Simulation summary

CrB2 (P63/mmc), (0001) surface, ending in Cr over 2 B by r2SCAN meta-GGA → WF 5.10 eV; vs observed: CrB2 (P6/mmm): work function 3.36 eV
Ge11O48Sn12Te (Cmmm) by B3LYP → computed E_g 1.93 eV
Pr2Co2Al (Immm) by PBEsol+DMFT at 600 K with a fixed double counting (remark: 4f levels left out; 4f moments left out) → magnetic-ion contribution to the states at the poorer edge of the DMFT gap (0 if there is no gap or a wide band sets it) 0.00 %, DMFT average long-lived local moment per Co atom 0.40 μ_B
2H-molybdenum disulfide (P63/mmc), vacancy-N pair (V_{Mo}–N_{S}) by HSE06 hybrid DFT (remark: N_S–v_Mo(-1) can rearrange into a lower defect; the host may rearrange around N_S–v_Mo(-2); N_S–v_Mo can rearrange into a lower defect) → ε(1-/2-) − E_v 0.73 eV, E_c − ε(1-/2-) 0.71 eV
cubic FeSbV, (111) surface plane by r2SCAN meta-GGA → E_surf 1.58 J/m2
LaAc4N5 (I4) by r2SCAN meta-GGA → average La Bader charge 1.79 e, average Ac Bader charge 1.92 e, average N Bader charge -1.90 e
CrO5P (Cc), W at the Cr position, 1 in 4 by r2SCAN meta-GGA → energy of substitution -2.15 eV
C3N2Nb6 (C2/m) by r2SCAN meta-GGA → average DOS within approximately ±0.4 eV of the Fermi level 0.382 states/eV per atom
F6Hg2Ta (Cmmm) by r²SCAN+rVV10 → formation energy per atom -2.68 eV per atom
Cl6TcTl2 (P-3m1) by r²SCAN+rVV10 → E_hull 23 meV atom⁻¹, cohesive energy (E_coh) 3.35 eV per atom, ρ 5.20 g cm⁻³, SOC-corrected formation energy -1.170 eV per atom
ThTe2 (thorium ditelluride) (P-3m1) by r²SCAN+rVV10 → computed E_g 1.73 eV
Al3CuPd2 (P-3m1) by HSE06 hybrid DFT → minimum optical phonon frequency ω_min at the Γ point (imaginary modes negative) 93.69 cm-1
MgS/Cd0.625Mg0.375S heterojunction, strained to GaAs (110) by HSE06 + SOC → band offset CBM(second layer) − CBM(first layer) -0.956 eV, band offset VBM(first layer) − VBM(second layer) -0.763 eV, computed bandgap of the first layer 4.532 eV, computed bandgap of the second layer 2.813 eV
BaO8PdV2 (P-3) by DFT (PBEsol) → minimum optical phonon frequency ω_min at the Γ point (imaginary modes negative) 70.71 cm-1, average high-frequency dielectric constant 5.705, static refractive index n(0) averaged over directions 2.388, n_e − n_o -0.292
Na2MnP2O7 (sodium manganese pyrophosphate) (P-1), Ag at the Na position (5-fold site), 1 in 8 by HSE06 hybrid DFT → energy of substitution 3.26 eV
COSe (R3m), on the lattice of COS by HSE06+D3 → average nearest-neighbor distance 1.339 Å, average Se-site bond length (first coordination sphere) 1.700 Å